Computed values

| Formula | Symmetry | Method | Reflection dip wavelength λ_dip [nm] | Reflectivity at the dip [%] |
|---|---|---|---|---|
| ScZrCoRu | P4mm | r²SCAN | 640 | 47 |